Simulation summary

CuCdAlS3 in Cm, no. 8; hybrid DFT (HSE06); unit-cell volume (12 atoms) 249.0 Å³; volume per atom 20.75 Å³